{"compound": "Co2Al2Si", "space_group": "P-3m1", "method": "GGA-PBEsol", "remark": "without LO-TO splitting", "maximum zone-center phonon frequency (no LO-TO splitting) [1/cm]": 394}
{"compound": "BaRhAsO₆", "space_group": "No. 149", "method": "HSE", "remark": "without LO-TO splitting", "maximum zone-center phonon frequency (no LO-TO splitting) [1/cm]": 723}
{"compound": "rhombohedral Ba₂BiSbO₆", "system": "using the Sr₂BiSbO₆ cell parameters", "method": "r²SCAN", "remark": "without LO-TO splitting", "maximum zone-center phonon frequency (no LO-TO splitting) [1/cm]": 740}
{"compound": "Sr₂TiTa₂MoO₁₂", "space_group": "No. 143", "method": "HSE", "remark": "without LO-TO splitting", "maximum zone-center phonon frequency (no LO-TO splitting) [1/cm]": 847}
{"compound": "Zn(NH₃)CO₃", "space_group": "No. 33", "method": "r2SCAN+rVV10", "remark": "without LO-TO splitting", "maximum zone-center phonon frequency (no LO-TO splitting) [1/cm]": 3497}
{"compound": "Cs-Na-Bi compound CsNa₂Bi", "space_group": "No. 59", "system": "uniaxially strained by -1.5% along [010]", "method": "MACE-MPA-0 (machine-learned potential)", "remark": "without LO-TO splitting", "maximum zone-center phonon frequency (no LO-TO splitting) [1/cm]": 170}
{"compound": "hafnium titanium oxide Hf₂Ti₂O", "space_group": "No. 164", "system": "using the Hf₂Zr₂O cell parameters", "method": "GGA-PBEsol", "remark": "without LO-TO splitting", "maximum zone-center phonon frequency (no LO-TO splitting) [1/cm]": 379}
{"compound": "strontium tin fluoride SrSnF₆", "space_group": "No. 149", "system": "shear strain of +5.4% between the [112̄0] and [11̄00] directions", "method": "GGA-PBEsol", "remark": "without LO-TO splitting", "maximum zone-center phonon frequency (no LO-TO splitting) [1/cm]": 570}
{"compound": "W-Ir-Ru compound W₂IrRu", "space_group": "No. 65", "method": "PET-OMAD-S (machine-learned potential)", "remark": "without LO-TO splitting", "maximum zone-center phonon frequency (no LO-TO splitting) [1/cm]": 217}
{"compound": "Ta3Mo4", "space_group": "R-3m", "method": "PET-OMat-S (machine-learned potential)", "remark": "without LO-TO splitting", "maximum zone-center phonon frequency (no LO-TO splitting) [1/cm]": 233}
{"compound": "MoAgGa2", "space_group": "P4/mmm", "method": "PET-OMAD-S (machine-learned potential)", "remark": "without LO-TO splitting", "maximum zone-center phonon frequency (no LO-TO splitting) [1/cm]": 232}
{"compound": "gallium aluminum nitride Ga₂Al₃N₅", "space_group": "No. 139", "method": "r²SCAN", "remark": "without LO-TO splitting", "maximum zone-center phonon frequency (no LO-TO splitting) [1/cm]": 801}
{"compound": "Ti-Nb-Al compound TiNb₂Al₂", "space_group": "No. 127", "method": "HSE", "remark": "without LO-TO splitting", "maximum zone-center phonon frequency (no LO-TO splitting) [1/cm]": 475}
{"compound": "ZrTi2AlIn2", "space_group": "I4/mmm", "method": "r²SCAN", "remark": "without LO-TO splitting", "maximum zone-center phonon frequency (no LO-TO splitting) [1/cm]": 322}
{"compound": "AgCo(SO₄)₂", "space_group": "No. 2", "method": "r2SCAN+U", "remark": "has imaginary modes; without LO-TO splitting", "maximum zone-center phonon frequency (no LO-TO splitting) [1/cm]": 1226}
{"compound": "Pd-Ga compound Pd₂Ga₃", "space_group": "No. 164", "method": "GGA-PBEsol", "remark": "without LO-TO splitting", "maximum zone-center phonon frequency (no LO-TO splitting) [1/cm]": 224}
{"compound": "Ta-Mo compound TaMo₅", "space_group": "No. 164", "method": "PET-MAD-S 1.6 (machine-learned potential)", "remark": "without LO-TO splitting", "maximum zone-center phonon frequency (no LO-TO splitting) [1/cm]": 200}
{"compound": "HfSe3", "space_group": "P21/m", "system": "-1.5% uniaxial strain along [010]", "observed": "unstrained HfSe3 (P21/m): highest zone-centre phonon = 296 cm⁻¹ (Ag diatomic Se-Se stretch, Raman)", "method": "rVV10", "remark": "doubtful: the smearing may have much effect on the result; without LO-TO splitting", "maximum zone-center phonon frequency (no LO-TO splitting) [1/cm]": 255}
{"compound": "strontium magnesium tin silicide SrMg₂SnSi", "space_group": "No. 107", "method": "HSE", "remark": "without LO-TO splitting", "maximum zone-center phonon frequency (no LO-TO splitting) [1/cm]": 319}
{"compound": "lithium magnesium antimonide LiMgSb", "space_group": "No. 186", "method": "PET-OMat-S+D3(BJ) (machine-learned potential)", "remark": "without LO-TO splitting", "maximum zone-center phonon frequency (no LO-TO splitting) [1/cm]": 275}
{"compound": "platinum germanide Pt₂Ge₃", "space_group": "No. 62", "method": "r²SCAN", "remark": "has imaginary modes; without LO-TO splitting", "maximum zone-center phonon frequency (no LO-TO splitting) [1/cm]": 256}
{"compound": "Co-Pt compound CoPt₃", "space_group": "No. 139", "method": "PET-OMat-S (machine-learned potential)", "remark": "without LO-TO splitting", "maximum zone-center phonon frequency (no LO-TO splitting) [1/cm]": 186}
{"compound": "V2S5", "space_group": "P21/m", "system": "-0.5% biaxial strain in the (001) plane", "method": "r2SCAN+D3(BJ)", "remark": "without LO-TO splitting", "maximum zone-center phonon frequency (no LO-TO splitting) [1/cm]": 563}
{"compound": "La-Zn-In compound La₂Zn₃In₅", "space_group": "No. 5", "method": "MACE-MPA-0 (machine-learned potential)", "remark": "without LO-TO splitting", "maximum zone-center phonon frequency (no LO-TO splitting) [1/cm]": 190}
{"compound": "Si₅CGe₄", "space_group": "No. 119", "method": "DFT-LDA", "remark": "without LO-TO splitting", "maximum zone-center phonon frequency (no LO-TO splitting) [1/cm]": 549}
{"compound": "Mg-In-Bi compound Mg₂InBi₅", "space_group": "No. 139", "method": "PET-OMat-S (machine-learned potential)", "remark": "doubtful: it relaxed to a cell whose proportions differ from the given one's by over 8%; without LO-TO splitting", "maximum zone-center phonon frequency (no LO-TO splitting) [1/cm]": 112}
{"compound": "GePb₄C", "space_group": "No. 8", "method": "GGA-PBEsol", "remark": "without LO-TO splitting", "maximum zone-center phonon frequency (no LO-TO splitting) [1/cm]": 598}
{"compound": "CdZn2SeTe2", "space_group": "P2", "method": "r²SCAN", "remark": "without LO-TO splitting", "maximum zone-center phonon frequency (no LO-TO splitting) [1/cm]": 196}
{"compound": "mercury cadmium selenide HgCdSe₂", "space_group": "No. 160", "method": "r2SCAN+rVV10", "remark": "without LO-TO splitting", "maximum zone-center phonon frequency (no LO-TO splitting) [1/cm]": 185}
{"compound": "Sr-Mg-Ag compound SrMg₂Ag₂", "space_group": "No. 139", "method": "GGA-PBEsol", "remark": "without LO-TO splitting", "maximum zone-center phonon frequency (no LO-TO splitting) [1/cm]": 253}
{"compound": "hafnium niobium vanadium nitride HfNb₂VN₄", "space_group": "No. 156", "method": "PET-OMat-S (machine-learned potential)", "remark": "without LO-TO splitting", "maximum zone-center phonon frequency (no LO-TO splitting) [1/cm]": 651}
{"compound": "rubidium cobalt fluoride Rb₃CoF₆", "space_group": "No. 12", "method": "r2SCAN+U", "remark": "without LO-TO splitting", "maximum zone-center phonon frequency (no LO-TO splitting) [1/cm]": 517}